DFT results

ordered Sc₀.₆₂₅Al₀.₃₇₅N (space group Immm) | BEEF-vdW (remark: doubtful: it includes the strain energy of another functional's geometry) | ΔHf -1.50 eV atom⁻¹
sarcopside-type iron(II) orthophosphate | r2SCAN+U | ΔHf -2.16 eV atom⁻¹
AlB3PSbAs2 (space group Cm) | DFT (PBEsol) | ΔHf 0.14 eV atom⁻¹
CoF₆Mn (space group R-3) | HSE06 hybrid DFT (remark: not the ground state) | ΔHf -2.50 eV atom⁻¹
Bi₄Pb₃Pd₃ (space group Cmcm) | r2SCAN meta-GGA | ΔHf -0.17 eV atom⁻¹
AgRb₂S₄V (space group Fddd) | r2SCAN meta-GGA | ΔHf -1.14 eV atom⁻¹
CuAuGaAlTe4 (space group I-4) | r2SCAN meta-GGA | ΔHf -0.33 eV atom⁻¹
Sr₂GeO₄ (strontium orthogermanate) (space group P2₁/c) | r2SCAN+D3(BJ) (remark: doubtful: it includes the strain energy of another functional's geometry) | ΔHf -2.80 eV atom⁻¹